Task: estimate the DFT-r2SCAN result for the (101) surface of TaFeGe (space group Pnma) (ending in TaGe over Ta).
Answer: moment within spheres of topmost atoms (Fe) 2.79 μB

Task: estimate the DFT-r2SCAN result for the (101) surface of Rh2FeSb (space group I4/mmm) (ending in half a plane of Sb over Rh).
Answer: moment within spheres of topmost atoms (Fe) 3.37 μB

Q: What does DFT-r2SCAN give for the CuFeGe<sub>2</sub>Mn(1 0 0) surface (space group Pmma) (terminated by half a layer of FeGe<sub>2</sub>, with MnCu beneath)?
A: The moment within spheres of topmost atoms (Fe) is 2.40 μB and the moment within spheres of topmost atoms (Mn) is 3.75 μB.

Task: estimate the r2SCAN+U+rVV10 result for the (2 0 -1) face of monoclinic MnC2O4·2H2O (space group No. 15) (outermost layer 2 H, subsurface O and MnC2O4).
Answer: moment within spheres of topmost atoms (Mn) 4.25 μB

Q: What does DFT-r2SCAN give for the AlSc<sub>5</sub>(0 1 0) surface (space group Cmmm) (Sc-terminated, with Sc and ScAl beneath)?
A: The moment within spheres of topmost atoms (Sc) is 0.01 μB.

Task: estimate the r2SCAN+U result for the BaO<sub>8</sub>V<sub>3</sub>(0 0 1) surface (space group P2<sub>1</sub>/m) (O-terminated, with O and V beneath).
Answer: moment within spheres of topmost atoms (V) 0.04 μB

Q: What does r2SCAN+U give for the (10-11) surface of Mn2TiO6 (space group P-31m) (ending in O over O and Mn)?
A: The moment within spheres of topmost atoms (Mn) is 2.46 μB.

Task: estimate the DFT-r2SCAN result for the tetragonal BCr(0 0 1) surface (Cr-terminated, with B beneath).
Answer: moment within spheres of topmost atoms (Cr) 2.22 μB

Task: estimate the DFT-r2SCAN result for the GaPtV<sub>6</sub>(1 1 0) surface (space group Pm-3) (terminated by half a layer of V, with 2 V and PtGa beneath).
Answer: moment within spheres of topmost atoms (V) 1.38 μB

Task: estimate the DFT-r2SCAN result for the Al<sub>9</sub>Mn<sub>3</sub>Si(10-10) surface (space group P6<sub>3</sub>/mmc) (terminated by 2 Al, with 2 Al and Mn beneath).
Answer: moment within spheres of topmost atoms (Mn) 3.32 μB

Q: What does DFT-r2SCAN give for the O<sub>9</sub>P<sub>3</sub>Ru(0 1 -1) surface (space group P-1) (O-terminated, with P beneath)?
A: The moment within spheres of topmost atoms (Ru) is 1.04 μB.

Task: estimate the r2SCAN+U result for the fluorite-type CoF<sub>2</sub>(3 3 1) surface (F-terminated, with Co beneath).
Answer: moment within spheres of topmost atoms (Co) 2.62 μB